compound, symmetry, case, method, average nearest-neighbor distance at the doped site [angstrom], volumetric strain based on volume per atom [%]
BaSe3, Pc, "Sb substituting for Se (site 3 of 3), 1 in 24", DFT-PBEsol, 2.546, -1.173